Calculated properties

[r2SCAN] CsCrH3 (P3121): maximum on-site magnetic moment = 2.74 μ_B, μ_0M_s = 0.59 T, energy of the lowest non-ferromagnetic order relative to the ferromagnetic state = 29 meV per magnetic atom